DFT-HSE06 run on RuCuAl (P4/nmm) finished: conventional cell volume = 77.28 Å³, number of atoms in the cell = 6